Calculated properties

At the r²SCAN+rVV10 level, orthorhombic CdSb$_{2}$ in #33 shows a shear modulus μ of 16.4 GPa, a Young's modulus of elasticity of 43.2 GPa, a Poisson coefficient of 0.32, a ρ of 5.58 g/cc, an incompressibility K of 39.9 GPa and an A$_{U}$ of 0.31.
At the r2SCAN meta-GGA level, hexagonal Cu$_{2}$Mg$_{3}$Sr in #191 shows a shear modulus μ of 20.9 GPa, a Young's modulus of elasticity of 54.5 GPa, a Poisson coefficient of 0.30, a ρ of 3.64 g/cc, an incompressibility K of 45.6 GPa and an A$_{U}$ of 0.37.
According to r2SCAN meta-GGA, monoclinic AgAlO$_{6}$Si$_{2}$ in #15 has a shear modulus μ of 21.2 GPa, a Young's modulus of elasticity of 56.3 GPa, a Poisson coefficient of 0.33, a ρ of 3.65 g/cc, an incompressibility K of 39.5 GPa and an A$_{U}$ of 8.7.
At the r2SCAN meta-GGA level, monoclinic AgO$_{8}$PdS$_{2}$ in #12 shows a shear modulus μ of 23.5 GPa, a Young's modulus of elasticity of 61.4 GPa, a Poisson coefficient of 0.31, a ρ of 4.37 g/cc, an incompressibility K of 44.0 GPa and an A$_{U}$ of 1.8.
At the r²SCAN+rVV10 level, hexagonal GaS shows a shear modulus μ of 22.8 GPa, a Young's modulus of elasticity of 56.5 GPa, a Poisson coefficient of 0.24, a ρ of 3.91 g/cc, an incompressibility K of 29.4 GPa and an A$_{U}$ of 3.8. Experimentally, it has a density of 3.75 g/cm³ (hexagonal) and a bulk modulus of 37 GPa.
At the r2SCAN meta-GGA level, cubic AuCa$_{6}$RhSr$_{2}$ in #225 shows a shear modulus μ of 13.9 GPa, a Young's modulus of elasticity of 35.3 GPa, a Poisson coefficient of 0.27, a ρ of 3.12 g/cc, an incompressibility K of 25.9 GPa and an A$_{U}$ of 0.29.
At the r2SCAN meta-GGA level, monoclinic P$_{6}$Pt$_{4}$Sr in #15 shows a shear modulus μ of 79 GPa and a Young's modulus of elasticity of 202 GPa.
At the r2SCAN meta-GGA level, hexagonal Ag$_{2}$Au$_{3}$Sr in #191 shows a shear modulus μ of 29.0 GPa, a Young's modulus of elasticity of 78.8 GPa, a Poisson coefficient of 0.36, a ρ of 11.6 g/cc, an incompressibility K of 91.1 GPa and an A$_{U}$ of 0.13.
According to r2SCAN meta-GGA, tetragonal Hf$_{2}$Pd in #139 has a shear modulus μ of 57.4 GPa, a Young's modulus of elasticity of 152 GPa, a Poisson coefficient of 0.32, a ρ of 13.3 g/cc, an incompressibility K of 142 GPa and an A$_{U}$ of 0.92.
At the r2SCAN meta-GGA level, CsRbSc6Hf8N16 in P2/m shows a shear modulus μ of 120 GPa and a Young's modulus of elasticity of 296 GPa.
At the r2SCAN meta-GGA level, MgCu2-type Ni$_{2}$Yb shows a shear modulus μ of 53.6 GPa, a Young's modulus of elasticity of 140 GPa, a Poisson coefficient of 0.30, a ρ of 11 g/cc, an incompressibility K of 119 GPa and an A$_{U}$ of 0.21.
At the r2SCAN meta-GGA level, trigonal Ru$_{2}$Sc$_{3}$Zn in #164 shows a shear modulus μ of 51.1 GPa, a Young's modulus of elasticity of 135 GPa, a Poisson coefficient of 0.32, a ρ of 6.61 g/cc, an incompressibility K of 127 GPa and an A$_{U}$ of 0.11.
At the r2SCAN meta-GGA level, tetragonal MnTiW$_{2}$ in #129 shows a shear modulus μ of 99.8 GPa, a Young's modulus of elasticity of 265 GPa, a Poisson coefficient of 0.33, a ρ of 13.4 g/cc, an incompressibility K of 254 GPa and an A$_{U}$ of 0.15.
At the r2SCAN meta-GGA level, orthorhombic AlNb in #65 shows a shear modulus μ of 75.2 GPa, a Young's modulus of elasticity of 194 GPa, a Poisson coefficient of 0.29, a ρ of 5.97 g/cc, an incompressibility K of 154 GPa and an A$_{U}$ of 2.5.
According to r²SCAN+rVV10, tetragonal Bi$_{5}$SeSr$_{8}$ in #82 has a shear modulus μ of 17.1 GPa, a Young's modulus of elasticity of 43.7 GPa, a Poisson coefficient of 0.28, a ρ of 6.06 g/cc, an incompressibility K of 33.0 GPa and an A$_{U}$ of 0.80.
According to r2SCAN meta-GGA, rhombohedral CoNi in #166 has a shear modulus μ of 99 GPa and a Young's modulus of elasticity of 260 GPa. Measurements on CoNi (fcc, Fm-3m) find a shear modulus of 69.6 GPa and a Young's modulus of 183.4 GPa (tensile test).